* tetragonal Nb<sub>3</sub>Ru<sub>4</sub>Cu in I4/mmm: r2SCAN meta-GGA states at the Fermi level 0.26 per eV per atom
* trigonal Sc<sub>3</sub>PdZn<sub>2</sub> in P-3m1: r2SCAN meta-GGA states at the Fermi level 0.63 per eV per atom
* orthorhombic Sr<sub>3</sub>Rh<sub>3</sub>P<sub>2</sub> in Pnma: r2SCAN meta-GGA states at the Fermi level 0.35 per eV per atom
* cubic ScNiZn<sub>2</sub> in F-43m: r2SCAN meta-GGA states at the Fermi level 0.58 per eV per atom
* ZrTi3Zn4 in P4/mmm: r2SCAN meta-GGA states at the Fermi level 0.22 per eV per atom
* tetragonal CrFe<sub>3</sub>Pd<sub>12</sub> in P4/mmm: r2SCAN meta-GGA states at the Fermi level 0.67 per eV per atom
* monoclinic ordered Ba<sub>0.5</sub>Sr<sub>0.5</sub>As in Cm: r²SCAN+rVV10 states at the Fermi level 0.022 per eV per atom
* In2Au2CuMgY3 in Amm2, no. 38: r2SCAN meta-GGA states at the Fermi level 0.54 per eV per atom
* hexagonal zirconium(II) oxide: r2SCAN meta-GGA states at the Fermi level 0.025 per eV per atom
* orthorhombic Sr<sub>2</sub>Mg<sub>5</sub>In<sub>3</sub> in Ibam: r2SCAN meta-GGA states at the Fermi level 0.54 per eV per atom
* Ta4FeAs in P4/mcc: r2SCAN meta-GGA states at the Fermi level 0.62 per eV per atom
* hexagonal LaPd<sub>4</sub>Cu in P-6m2: r2SCAN meta-GGA states at the Fermi level 0.45 per eV per atom
* hexagonal SrRh<sub>6</sub>GeSb<sub>3</sub> in P-6m2: r2SCAN meta-GGA states at the Fermi level 0.44 per eV per atom
* Zr5PtGa2 in I4/mcm: r2SCAN meta-GGA states at the Fermi level 0.94 per eV per atom
* Sc6PdBi2 in P-62m: r2SCAN meta-GGA states at the Fermi level 0.70 per eV per atom
* BaSrRh2In4 in Amm2: r2SCAN meta-GGA states at the Fermi level 0.45 per eV per atom